Simulation summary

1. NaInO2 [R-3m], +1.2% biaxial strain in the (0001) plane: GGA-PBEsol C$_{33}$ 136.4 GPa, C$_{44}$ 43.27 GPa, E$_{strain}$ 2.708 meV per atom, half-trace of the in-plane stress tensor (compression negative) 3.131 GPa, ν$_{VRH}$ 0.247, polycrystalline longitudinal sound velocity 5.471 km/s
2. NbTa$_2$TiGe$_4$ [I$\bar{4}$m2, #119]: LDA (remark: doubtful: it includes the strain energy of another functional's geometry) E$_{form}$ -0.17 eV atom⁻¹